First-principles data

Q: What does DFT (r2SCAN) give for TiV7 in R-3m, rhombohedral?
A: The E_above_hull is 28 meV/atom, the cohesive energy is 4.65 eV per atom, the D(E_F) is 1.36 per eV per atom, the bare Sommerfeld coefficient is 25.68 mJ/(mol K²) and the theoretical density is 5.96 g/cm3.

Q: What does DFT (r2SCAN) give for Chevrel-phase EuMo6Se8?
A: The E_above_hull is 0.0 meV/atom, the cohesive energy is 4.60 eV per atom, the D(E_F) is 0.64 per eV per atom, the bare Sommerfeld coefficient is 22.8 mJ/(mol K²) and the theoretical density is 7.04 g/cm3.

Task: estimate the DFT (r2SCAN) result for Ge2La4Sn5 in P2/m, monoclinic.
Answer: E_above_hull 10 meV/atom, cohesive energy 4.40 eV per atom, D(E_F) 0.39 per eV per atom, bare Sommerfeld coefficient 10.2 mJ/(mol K²), theoretical density 6.84 g/cm3 and formation enthalpy with spin-orbit coupling -0.789 eV per atom

Task: estimate the DFT (r2SCAN) result for CaLa5Y4 in P4/mmm, tetragonal.
Answer: E_above_hull 22 meV/atom, cohesive energy 3.80 eV per atom, D(E_F) 0.93 per eV per atom, bare Sommerfeld coefficient 21.9 mJ/(mol K²) and theoretical density 4.88 g/cm3

Task: estimate the r²SCAN+U+rVV10 result for Cl6Cs2MnTl in Fm-3m, cubic.
Answer: E_above_hull 33 meV/atom, D(E_F) 0.16 per eV per atom, bare Sommerfeld coefficient 3.7 mJ/(mol K²), theoretical density 4.15 g/cm3 and formation enthalpy with spin-orbit coupling -1.727 eV per atom

Q: What does DFT (r2SCAN) give for Cs2MnRhH6 in P-3m1?
A: The E_above_hull is 45 meV/atom, the cohesive energy is 2.67 eV per atom, the D(E_F) is 0.22 per eV per atom, the bare Sommerfeld coefficient is 5.1 mJ/(mol K²) and the theoretical density is 3.93 g/cm3.

Task: estimate the r²SCAN+rVV10 result for I6PuSn2 in C2/m, monoclinic.
Answer: E_above_hull 89 meV/atom, cohesive energy 2.95 eV per atom, D(E_F) 0.14 per eV per atom, bare Sommerfeld coefficient 2.88 mJ/(mol K²), theoretical density 5.55 g/cm3 and formation enthalpy with spin-orbit coupling -0.749 eV per atom

Q: What does DFT (r2SCAN) give for Ga6Hf4Pd7 in Im-3m, cubic?
A: The E_above_hull is 55 meV/atom, the cohesive energy is 4.87 eV per atom, the D(E_F) is 0.48 per eV per atom, the bare Sommerfeld coefficient is 19.2 mJ/(mol K²), the theoretical density is 11.21 g/cm3 and the formation enthalpy with spin-orbit coupling is -0.678 eV per atom.

Q: What does r²SCAN+rVV10 give for AgBi2S3Te in R-3m, rhombohedral?
A: The E_above_hull is 110 meV/atom, the cohesive energy is 3.09 eV per atom, the D(E_F) is 0.36 per eV per atom, the bare Sommerfeld coefficient is 5.88 mJ/(mol K²), the theoretical density is 6.53 g/cm3 and the formation enthalpy with spin-orbit coupling is -0.148 eV per atom.

Q: What does DFT (r2SCAN) give for Al6CoGa2 in P-62m, hexagonal?
A: The E_above_hull is 54 meV/atom, the cohesive energy is 3.67 eV per atom, the D(E_F) is 0.26 per eV per atom, the bare Sommerfeld coefficient is 5.58 mJ/(mol K²) and the theoretical density is 4.25 g/cm3.

Task: estimate the DFT (r2SCAN) result for AlCa2Pd3Si4 in P-4m2, tetragonal.
Answer: E_above_hull 50 meV/atom, cohesive energy 4.57 eV per atom, D(E_F) 0.36 per eV per atom, bare Sommerfeld coefficient 8.5 mJ/(mol K²) and theoretical density 5.10 g/cm3

Q: What does DFT (r2SCAN) give for Y2PtGe2 in C2/m?
A: The E_above_hull is 20 meV/atom, the cohesive energy is 5.45 eV per atom, the D(E_F) is 0.53 per eV per atom, the bare Sommerfeld coefficient is 6.30 mJ/(mol K²), the theoretical density is 8.24 g/cm3 and the formation enthalpy with spin-orbit coupling is -1.108 eV per atom.

Q: What does DFT (r2SCAN) give for CaGe3La2Pd4 in P-4m2, tetragonal?
A: The E_above_hull is 80 meV/atom, the cohesive energy is 4.65 eV per atom, the D(E_F) is 0.57 per eV per atom, the bare Sommerfeld coefficient is 13.3 mJ/(mol K²) and the theoretical density is 7.68 g/cm3.

Task: estimate the DFT (r2SCAN) result for LaPdPtSb2 in P4/nmm, tetragonal.
Answer: E_above_hull 3 meV/atom, cohesive energy 4.75 eV per atom, D(E_F) 0.27 per eV per atom, bare Sommerfeld coefficient 3.25 mJ/(mol K²), theoretical density 9.87 g/cm3 and formation enthalpy with spin-orbit coupling -0.975 eV per atom

When CaSi (phase not stated) is measured, the density is 2.39 g/cm³ (orthorhombic).
Task: estimate the DFT (r2SCAN) result for calcium monosilicide (CaSi) in Pnma, orthorhombic.
Answer: E_above_hull 10 meV/atom, cohesive energy 3.97 eV per atom, D(E_F) 0.33 per eV per atom, bare Sommerfeld coefficient 1.54 mJ/(mol K²) and theoretical density 2.39 g/cm3

Task: estimate the DFT (r2SCAN) result for Ir2Ni2Rh5 in P-1, triclinic.
Answer: E_above_hull 35 meV/atom, cohesive energy 5.62 eV per atom, D(E_F) 1.20 per eV per atom, bare Sommerfeld coefficient 25.38 mJ/(mol K²), theoretical density 14.18 g/cm3 and formation enthalpy with spin-orbit coupling 0.008 eV per atom